{"formula": "NbMoSi4", "sg": "P2", "xc": "DFT (r2SCAN)", "mean atoms-in-molecules (AIM) charge on Nb [e]": 0.86, "mean atoms-in-molecules (AIM) charge on Mo [e]": 0.26, "mean atoms-in-molecules (AIM) charge on Si [e]": -0.28}
{"formula": "TiNiSn", "sg": "Pnma", "xc": "DFT (r2SCAN)", "mean atoms-in-molecules (AIM) charge on Ti [e]": 1.30, "mean atoms-in-molecules (AIM) charge on Ni [e]": -0.67, "mean atoms-in-molecules (AIM) charge on Sn [e]": -0.63}
{"formula": "MgV2O2(PO4)2", "sg": "P1", "xc": "r2SCAN+U", "mean atoms-in-molecules (AIM) charge on Mg [e]": 1.78, "mean atoms-in-molecules (AIM) charge on V [e]": 2.28, "mean atoms-in-molecules (AIM) charge on P [e]": 3.89, "mean atoms-in-molecules (AIM) charge on O [e]": -1.41}
{"formula": "Pd8Al21", "sg": "I41/a", "xc": "DFT (r2SCAN)", "mean atoms-in-molecules (AIM) charge on Pd [e]": -3.55, "mean atoms-in-molecules (AIM) charge on Al [e]": 1.35}
{"formula": "Y2Ru5Ga9", "sg": "I4/mmm", "xc": "DFT (r2SCAN)", "mean atoms-in-molecules (AIM) charge on Y [e]": 1.63, "mean atoms-in-molecules (AIM) charge on Ru [e]": -0.76, "mean atoms-in-molecules (AIM) charge on Ga [e]": 0.06}
{"formula": "niobium(IV) sulfide (NbS2)", "sg": "P1", "xc": "r2SCAN+rVV10", "mean atoms-in-molecules (AIM) charge on Nb [e]": 1.80, "mean atoms-in-molecules (AIM) charge on S [e]": -0.90}
{"formula": "Ba2Sr6MnTi7O24", "sg": "Cmm2", "xc": "r2SCAN+U", "mean atoms-in-molecules (AIM) charge on Ba [e]": 1.56, "mean atoms-in-molecules (AIM) charge on Sr [e]": 1.63, "mean atoms-in-molecules (AIM) charge on Mn [e]": 2.02, "mean atoms-in-molecules (AIM) charge on Ti [e]": 2.37, "mean atoms-in-molecules (AIM) charge on O [e]": -1.31}
{"formula": "SrFe12B6", "sg": "R-3m", "xc": "DFT (r2SCAN)", "mean atoms-in-molecules (AIM) charge on Sr [e]": 1.35, "mean atoms-in-molecules (AIM) charge on Fe [e]": 0.29, "mean atoms-in-molecules (AIM) charge on B [e]": -0.81}
{"formula": "Mg6IrPd2", "sg": "P-3m1", "xc": "DFT (r2SCAN)", "mean atoms-in-molecules (AIM) charge on Mg [e]": 1.48, "mean atoms-in-molecules (AIM) charge on Ir [e]": -2.67, "mean atoms-in-molecules (AIM) charge on Pd [e]": -3.09}
{"formula": "VNi4Al3", "sg": "P4/mmm", "xc": "DFT (r2SCAN)", "mean atoms-in-molecules (AIM) charge on V [e]": 1.08, "mean atoms-in-molecules (AIM) charge on Ni [e]": -1.60, "mean atoms-in-molecules (AIM) charge on Al [e]": 1.77}
{"formula": "Ba3AlSn2", "sg": "Pnma", "xc": "DFT (r2SCAN)", "mean atoms-in-molecules (AIM) charge on Ba [e]": 1.17, "mean atoms-in-molecules (AIM) charge on Al [e]": 0.05, "mean atoms-in-molecules (AIM) charge on Sn [e]": -1.78}
{"formula": "TmHI2", "sg": "R3m", "xc": "r2SCAN+rVV10", "mean atoms-in-molecules (AIM) charge on Tm [e]": 1.87, "mean atoms-in-molecules (AIM) charge on H [e]": -0.65, "mean atoms-in-molecules (AIM) charge on I [e]": -0.61}
{"formula": "Zn3AsI3", "sg": "Pm", "xc": "r2SCAN+rVV10", "mean atoms-in-molecules (AIM) charge on Zn [e]": 0.69, "mean atoms-in-molecules (AIM) charge on As [e]": -0.76, "mean atoms-in-molecules (AIM) charge on I [e]": -0.44}
{"formula": "Ag2Zn8Al", "sg": "C2/m", "xc": "DFT (r2SCAN)", "mean atoms-in-molecules (AIM) charge on Ag [e]": -0.28, "mean atoms-in-molecules (AIM) charge on Zn [e]": -0.03, "mean atoms-in-molecules (AIM) charge on Al [e]": 0.79}
{"formula": "barium hexafluorohafnate (BaHfF6)", "sg": "R-3m", "xc": "DFT (r2SCAN)", "mean atoms-in-molecules (AIM) charge on Ba [e]": 1.79, "mean atoms-in-molecules (AIM) charge on Hf [e]": 2.90, "mean atoms-in-molecules (AIM) charge on F [e]": -0.78}
{"formula": "Ni2PdPt8", "sg": "C2/m", "xc": "DFT (r2SCAN)", "mean atoms-in-molecules (AIM) charge on Ni [e]": 0.54, "mean atoms-in-molecules (AIM) charge on Pd [e]": 0.14, "mean atoms-in-molecules (AIM) charge on Pt [e]": -0.15}